Simulation summary

Calculations on Ta2CdCl6 (C2/m) with r2SCAN+D3(BJ) yield a volume of 23 Å3/atom.